PbBiF5 [P1] / r²SCAN / energy above the hull (EAH) 53 meV/atom / cohesive energy 3.91 eV/atom / density ρ 8.17 g cm⁻³ / formation energy with SOC -2.417 eV/atom
Rb2GdTmO4 [P-3m1] / r²SCAN (remark: 4f levels left out) / energy above the hull (EAH) 7 meV/atom / density ρ 6.86 g cm⁻³ / net moment μ_net not counting the thulium 4f electrons 0.00 μB per formula unit
Co2FeV3(PO4)6 [P1] / r²SCAN+U / energy above the hull (EAH) 12 meV/atom / density ρ 3.47 g cm⁻³
LiScSnF6 [P312] / r²SCAN / energy above the hull (EAH) 60 meV/atom / cohesive energy 4.92 eV/atom / density ρ 3.76 g cm⁻³ / formation energy with SOC -3.340 eV/atom
MgV3O8 [P21/c] / r²SCAN+U / energy above the hull (EAH) 3 meV/atom / density ρ 3.40 g cm⁻³ [experimental value: MgV3O8 (orthorhombic): density 3.39 g/cm³ (observed density)]
Nd2Cu2O5 [Pbam] / r²SCAN (remark: 4f levels left out) / energy above the hull (EAH) 31 meV/atom / density ρ 7.65 g cm⁻³ / net moment of the non-4f electrons 0.00 μB per formula unit
CsSrBiBr6 [P312] / r²SCAN+rVV10 / energy above the hull (EAH) 56 meV/atom / cohesive energy 3.19 eV/atom / density ρ 3.95 g cm⁻³ / formation energy with SOC -1.567 eV/atom
Rb6O(AsO4)Cl [F-43m] / r²SCAN+rVV10 / energy above the hull (EAH) 67 meV/atom / cohesive energy 3.54 eV/atom / density ρ 3.45 g cm⁻³
K2BaPu3O12 [P-1] / r²SCAN / energy above the hull (EAH) 51 meV/atom / cohesive energy 5.21 eV/atom / density ρ 6.02 g cm⁻³ / formation energy with SOC -2.657 eV/atom
Ga2ZrI6 [R-3] / r²SCAN+rVV10 / energy above the hull (EAH) 12 meV/atom / cohesive energy 3.05 eV/atom / density ρ 4.87 g cm⁻³ / formation energy with SOC -0.728 eV/atom
Cs2AgSc3F12 [R-3m] / r²SCAN / energy above the hull (EAH) 24 meV/atom / cohesive energy 5.16 eV/atom / density ρ 3.78 g cm⁻³
ScGa2Br5 [C2/c] / r²SCAN+rVV10 / energy above the hull (EAH) 87 meV/atom / cohesive energy 3.42 eV/atom / density ρ 4.22 g cm⁻³
Sr6Bi2AsP [P21/c] / r²SCAN+rVV10 / energy above the hull (EAH) 4 meV/atom / cohesive energy 3.56 eV/atom / density ρ 4.64 g cm⁻³ / formation energy with SOC -1.216 eV/atom
NiSbBO5 [C2/c] / r²SCAN+U / energy above the hull (EAH) 137 meV/atom / density ρ 5.65 g cm⁻³ / formation energy with SOC -1.757 eV/atom
TlIr(PO4)2 [C2/m] / r²SCAN / energy above the hull (EAH) 53 meV/atom / cohesive energy 4.92 eV/atom / density ρ 5.67 g cm⁻³ / formation energy with SOC -1.686 eV/atom
Sn2Sb2Te5 [P-3m1] / r²SCAN+rVV10 / energy above the hull (EAH) 2 meV/atom / cohesive energy 2.98 eV/atom / density ρ 6.39 g cm⁻³ / formation energy with SOC -0.188 eV/atom
Ba2SiTe2Se2 [P21/m] / r²SCAN+rVV10 / energy above the hull (EAH) 0.0 meV/atom / cohesive energy 4.34 eV/atom / density ρ 5.11 g cm⁻³ / formation energy with SOC -1.524 eV/atom
Bi2MoSbO8 [Cmmm] / r²SCAN+U / energy above the hull (EAH) 143 meV/atom / density ρ 7.50 g cm⁻³ / formation energy with SOC -1.474 eV/atom
C14H28N2O12Zn [P-1] / r²SCAN+rVV10 / energy above the hull (EAH) 96 meV/atom / cohesive energy 4.47 eV/atom / density ρ 1.68 g cm⁻³
Cs3K2TlF6 [C2/m] / r²SCAN / energy above the hull (EAH) 32 meV/atom / cohesive energy 3.61 eV/atom / density ρ 4.74 g cm⁻³ / formation energy with SOC -2.675 eV/atom
Ba2CmWO6 [C2/m] / r²SCAN+U / energy above the hull (EAH) 10 meV/atom / density ρ 8.56 g cm⁻³ / net magnetic moment 0.00 μB per formula unit
SrCo(AsO4)(OH) [P212121] / r²SCAN+U / energy above the hull (EAH) 0.0 meV/atom / density ρ 4.72 g cm⁻³
K3AuSe13 [P2/c] / r²SCAN+rVV10 / energy above the hull (EAH) 0.0 meV/atom / cohesive energy 2.91 eV/atom / density ρ 4.56 g cm⁻³ / formation energy with SOC -0.458 eV/atom
Li3YU2Te6 [C2/m] / r²SCAN+rVV10 / energy above the hull (EAH) 18 meV/atom / cohesive energy 4.27 eV/atom / density ρ 6.37 g cm⁻³ / formation energy with SOC -1.224 eV/atom
HfZr2S6 [C2/m] / r²SCAN+rVV10 / energy above the hull (EAH) 1 meV/atom / cohesive energy 5.92 eV/atom / density ρ 4.50 g cm⁻³ / formation energy with SOC -1.798 eV/atom
Sr2PAt [R-3m] / r²SCAN+rVV10 / energy above the hull (EAH) 0.0 meV/atom / density ρ 4.89 g cm⁻³ / formation energy with SOC -1.517 eV/atom
GaZrBr5 [C2/c] / r²SCAN+rVV10 / energy above the hull (EAH) 101 meV/atom / cohesive energy 3.55 eV/atom / density ρ 3.63 g cm⁻³
Na7O2At3 [I4/mmm] / r²SCAN / energy above the hull (EAH) 4 meV/atom / density ρ 4.73 g cm⁻³ / formation energy with SOC -1.275 eV/atom
calcite-type iron borate [R-3c] / r²SCAN+U / energy above the hull (EAH) 0.0 meV/atom / density ρ 4.23 g cm⁻³ [experimental value: density 4.28 g/cm³ (trigonal, 298 K, X-ray density)]
Al2Se5 [I4/m] / r²SCAN+rVV10 / energy above the hull (EAH) 51 meV/atom / cohesive energy 3.66 eV/atom / density ρ 4.38 g cm⁻³
HgGeWO6 [P312] / r²SCAN / energy above the hull (EAH) 100 meV/atom / cohesive energy 4.91 eV/atom / density ρ 8.32 g cm⁻³ / formation energy with SOC -1.634 eV/atom
RbKNaBi [P63mc] / r²SCAN+rVV10 / energy above the hull (EAH) 6 meV/atom / cohesive energy 1.87 eV/atom / density ρ 3.64 g cm⁻³ / formation energy with SOC -0.504 eV/atom